Task: estimate the r²SCAN result for Ca$_3$Cd$_3$PdO$_8$ (space group R$\bar{3}$m).
Answer: unit cell volume (hexagonal axes, 45 atoms) 616.0 Å³

Q: What does GGA-PBEsol give for Ag2AlGaTe4 (space group I-4)?
A: The cell volume is 477.9 Å³ and the number of atoms in the cell is 16.

Q: What does vdW-DF-C09 give for WMoO$_6$ (space group Amm2)?
A: The volume of the conventional unit cell is 193.9 Å³ and the number of formula units Z is 2.

Q: What does GFN1-xTB (tight binding) give for In$_3$Al$_5$PAs$_7$ (space group R3m)?
A: The conventional cell volume (hexagonal axes, 48 atoms) is 1120 Å³.

Task: estimate the SevenNet-0 (machine-learned potential) result for Dy$_4$SnSiS$_2$ (space group I$\bar{4}$m2).
Answer: conventional cell volume 388.5 Å³, number of formula units Z 2 and volume per atom 24.28 Å³

Q: What does r²SCAN give for NaLaTiO4 (space group P4/nmm)?
A: The unit cell volume is 185.1 Å³ and the number of atoms in the cell is 14.

Q: What does r²SCAN give for BaGdMoO4 (space group Cmcm)?
A: The volume of the conventional unit cell (Z = 4) is 407.1 Å³.

Task: estimate the PET-OMat-S (machine-learned potential) result for B7N2P4As (space group R3m).
Answer: unit cell volume (hexagonal axes, 42 atoms) 438.3 Å³

Task: estimate the rev-vdW-DF2 result for EuSe$_2$ (europium diselenide) (space group I4/mcm).
Answer: conventional cell volume 304.1 Å³ and number of atoms in the cell 12

Task: estimate the PET-MAD-S 1.6 (machine-learned potential) result for InYSn2 (space group P4/mmm).
Answer: unit-cell volume 101.8 Å³ and number of formula units Z 1

Task: estimate the OFR2 result for BaCa$_3$Se$_4$ (space group Pm$\bar{3}$m).
Answer: unit cell volume 225.9 Å³ and number of atoms in the cell 8

Q: What does GGA-PBEsol give for alpha-KYbW?
A: The unit cell volume is 617.3 Å³ and the number of formula units Z is 4.

Task: estimate the r2SCAN+rVV10 result for Sr$_2$La$_2$As$_3$ (space group R$\bar{3}$m).
Answer: unit cell volume (hexagonal axes, Z = 3) 723.0 Å³

Q: What does GGA-PBEsol give for hexagonal Mn$_3$Ge?
A: The conventional cell volume (8 atoms) is 91.91 Å³ and the volume per atom is 11.49 Å³.

Task: estimate the r2SCAN+rVV10 result for C$_3$H$_9$ClOPdS (space group P2$_1$/c).
Answer: cell volume V (Z = 4) 666.2 Å³

Q: What does GGA-PBEsol give for GdLuO3 (space group P3m1)?
A: The volume of the conventional unit cell is 65.15 Å³ and the number of formula units Z is 1.

Q: What does PET-OMat-S (machine-learned potential) give for ZrGeSi$_4$N$_8$ (space group I$\bar{4}$)?
A: The unit cell volume is 308.7 Å³, the number of atoms in the cell is 28 and the volume per atom is 11.03 Å³.

Q: What does r²SCAN give for FeCo$_2$Zn (space group Fm$\bar{3}$m)?
A: The unit cell volume (Z = 4) is 182.2 Å³.

Task: estimate the r²SCAN result for SrCuAl3 (space group I4mm).
Answer: cell volume (10 atoms) 202.3 Å³ and volume per atom 20.23 Å³

Q: What does r²SCAN give for Zn2Ti3O8 (space group R-3m)?
A: The volume of the unit cell (hexagonal axes) is 436.8 Å³ and the number of formula units Z is 3.

Task: estimate the r2SCAN+rVV10 result for Rb$_2$BaCaBr$_6$ (space group Fm$\bar{3}$m).
Answer: cell volume V 1654 Å³, number of formula units Z 4 and volume per atom 41.36 Å³

Q: What does r2SCAN+rVV10 give for C$_{24}$H$_{24}$O$_2$S$_6$ (space group P$\bar{1}$)?
A: The cell volume V (56 atoms) is 586.9 Å³.

Task: estimate the GGA-PBEsol result for Sb$_2$FeAlO$_6$ (space group C2/m).
Answer: unit cell volume (Z = 2) 220.1 Å³

Q: What does r²SCAN give for Hg$_3$Tl (space group Pm$\bar{3}$m)?
A: The unit-cell volume is 109.6 Å³ and the number of atoms in the cell is 4.

Task: estimate the MS2 result for CuN3 (space group I41/a).
Answer: volume of the unit cell 416.6 Å³, number of atoms in the cell 32 and volume per atom 13.02 Å³

Task: estimate the SevenNet-0 (machine-learned potential) result for MgY2ScN (space group P4/mmm).
Answer: cell volume 107.9 Å³ and number of atoms in the cell 5

Q: What does GGA-PBEsol give for Zn$_2$Hg$_2$Se$_3$Te (space group Pm)?
A: The conventional cell volume is 214.5 Å³ and the number of formula units Z is 1.

Q: What does LAK give for delta-tantalum mononitride (space group Fm$\bar{3}$m)?
A: The volume of the conventional unit cell (8 atoms) is 87.44 Å³.

Task: estimate the r²SCAN result for CuSO$_4$ (copper sulphate) (space group Cmcm).
Answer: unit-cell volume 265.9 Å³, number of atoms in the cell 24 and volume per atom 11.08 Å³

Q: What does r²SCAN give for MnRh2IrS8 (space group P2/m)?
A: The unit cell volume (Z = 1) is 188.0 Å³.

Q: What does HSE give for cubic BaZrO3 (space group Pm-3m)?
A: The volume of the conventional unit cell is 73.70 Å³, the number of atoms in the cell is 5 and the volume per atom is 14.74 Å³.

Task: estimate the MACE-MPA-0 (machine-learned potential) result for SrZn$_2$Sb$_2$ (space group P$\bar{3}$m1).
Answer: cell volume V (5 atoms) 139.7 Å³